compound	space group	case	theory	remark	result	experimental value
Bi3AuSe2	P-3m1	-	r2SCAN+rVV10	-	reflectivity for light of wavelength 450 nm 69 %; reflectivity for light of wavelength 550 nm 71 %; reflectivity for light of wavelength 633 nm 69 %; reflectivity for light of wavelength 650 nm 68 %	-
Ag2GeBr4	Fdd2	-	r2SCAN+rVV10	-	b-axis hole mass mh,b 1.7 m_0; c-axis hole mass mh,c 1.9 m_0; a-axis hole effective mass 2.3 m_0	-
MoRu3	P63/mmc	-	r2SCAN	metallic, and in good metals electrons carry most of the heat	electronic thermal conductivity LσT at 300 K (Wiedemann–Franz) 32 W/mK; K/G 1.86; compressional wave velocity 6.81 km/s; sound velocity vT (shear mode) 3.81 km/s; average sound velocity 4.24 km/s; Debye temperature (ΘD) 525 K; κL,min 1.4 W/mK	-
K(HF)(H2PO4)	P2_1/c	mobile holes (h⁺)	HSE06 + spin-orbit coupling	The holes are so heavy that they may hop rather than move in bands, which the calculation assumes	peak thermoelectric power factor per relaxation time at 600 K 6.9 ×10¹⁰ W/(m K² s); peak thermoelectric power factor per relaxation time at 900 K 6.7 ×10¹⁰ W/(m K² s)	-
potassium hydroxide	Cmc2_1	-	r2SCAN shifted to the HSE06 gap	-	index of refraction for a-polarized light (589 nm) 1.53; nb(589 nm) 1.56; c-axis refractive index at 589 nm 1.55	KOH (P21/m): refractive index 1.492 (at 589 nm, middle principal value), refractive index 1.486 (at 589 nm, least principal value)
Ga7P4As3	R3m	-	mBEEF	doubtful: it includes the strain energy of another functional's geometry	E_f -0.44 eV/atom	-
Cs3Rb(SeO3)2	P-3m1	-	r2SCAN+rVV10	-	energy above the convex hull 0.0 meV atom⁻¹; energy of cohesion 3.79 eV/atom; theoretical density 4.40 g/cm3	-
MgZnIn2F6	Fm-3m	-	r2SCAN	-	lowest zone-center optical phonon frequency (negative if imaginary) 34.52 cm⁻¹; ⟨ε∞⟩ 3.656; mean long-wavelength refractive index 1.912; extraordinary minus ordinary refractive index 0.000	-